1. YScNiIr (F-43m): r2SCAN bare intraband plasma frequency ħω_p 5.46 eV, lowest bulk plasmon energy 12.61 eV, LSPR quality factor −ε′/ε″ (λ = 633 nm) 0.35, solar-weighted absorptance of an optically thick sample 42 %, visible light transmittance of a 10 nm film 45 %, mean imaginary dielectric constant ε₂ due to interband transitions at wavelengths of 800 to 2500 nm 31
2. ZnZr2 (No. 139): r2SCAN bare intraband plasma frequency ħω_p 4.08 eV, lowest bare plasma energy over all polarisations 3.44 eV, lowest bulk plasmon energy 15.49 eV, solar-weighted absorptance of an optically thick sample 43 %, visible light transmittance of a 10 nm film 20 %, spectral width of the hyperbolic regime 0.00 eV
3. InLaBa (No. 129): r2SCAN bare intraband plasma frequency ħω_p 2.13 eV, lowest bare plasma energy over all polarisations 1.07 eV, lowest bulk plasmon energy 9.10 eV, solar-weighted absorptance of an optically thick sample 47 %, visible light transmittance of a 10 nm film 27 %, spectral width of the hyperbolic regime 0.00 eV
4. Cu3IrSr2Ge4 (No. 115): r2SCAN bare intraband plasma frequency ħω_p 5.09 eV, lowest bare plasma energy over all polarisations 2.73 eV, lowest bulk plasmon energy 14.40 eV, LSPR quality factor −ε′/ε″ (λ = 633 nm) 0.91, solar-weighted absorptance of an optically thick sample 36 %, visible light transmittance of a 10 nm film 44 %
5. Au3Ge2Sb2 (P-1): r2SCAN bare intraband plasma frequency ħω_p 7.41 eV, lowest bare plasma energy over all polarisations 5.94 eV, lowest bulk plasmon energy 15.02 eV, LSPR quality factor −ε′/ε″ (λ = 633 nm) 1.5, solar-weighted absorptance of an optically thick sample 16 %, visible light transmittance of a 10 nm film 15 %
6. Ga3ZnAs4 (No. 121): r2SCAN bare intraband plasma frequency ħω_p 3.73 eV, lowest bulk plasmon energy 15.92 eV, solar-weighted absorptance of an optically thick sample 66 %, visible light transmittance of a 10 nm film 75 %, spectral width of the hyperbolic regime 0.00 eV, mean imaginary dielectric constant ε₂ due to interband transitions at wavelengths of 800 to 2500 nm 5.6
7. InAu6Mg (No. 38): r2SCAN bare intraband plasma frequency ħω_p 7.28 eV, lowest bare plasma energy over all polarisations 6.81 eV, LSPR quality factor −ε′/ε″ (λ = 633 nm) 2.4, solar-weighted absorptance of an optically thick sample 20 %, visible light transmittance of a 10 nm film 42 %, spectral width of the hyperbolic regime 0.00 eV
8. Sc3AgZn8 (P3m1): r2SCAN bare intraband plasma frequency ħω_p 2.85 eV, lowest bare plasma energy over all polarisations 2.35 eV, lowest bulk plasmon energy 12.85 eV, LSPR quality factor −ε′/ε″ (λ = 633 nm) 0.50, solar-weighted absorptance of an optically thick sample 38 %, visible light transmittance of a 10 nm film 28 %
9. FeZr2Ge2 (No. 127): r2SCAN bare intraband plasma frequency ħω_p 2.55 eV, lowest bare plasma energy over all polarisations 2.18 eV, lowest bulk plasmon energy 17.99 eV, solar-weighted absorptance of an optically thick sample 49 %, visible light transmittance of a 10 nm film 29 %, spectral width of the hyperbolic regime 0.00 eV
10. SnInAgY (No. 47): r2SCAN bare intraband plasma frequency ħω_p 5.59 eV, lowest bare plasma energy over all polarisations 5.25 eV, lowest bulk plasmon energy 12.59 eV, LSPR quality factor −ε′/ε″ (λ = 633 nm) 0.53, solar-weighted absorptance of an optically thick sample 34 %, visible light transmittance of a 10 nm film 21 %
11. HfSrAs2 (No. 166): r2SCAN bare intraband plasma frequency ħω_p 1.74 eV, lowest bare plasma energy over all polarisations 1.46 eV, lowest bulk plasmon energy 15.18 eV, solar-weighted absorptance of an optically thick sample 59 %, visible light transmittance of a 10 nm film 36 %, spectral width of the hyperbolic regime 0.00 eV
12. CaPdZnGe2 (I-4m2): r2SCAN bare intraband plasma frequency ħω_p 5.04 eV, lowest bare plasma energy over all polarisations 4.93 eV, lowest bulk plasmon energy 14.71 eV, solar-weighted absorptance of an optically thick sample 46 %, visible light transmittance of a 10 nm film 35 %, spectral width of the hyperbolic regime 0.00 eV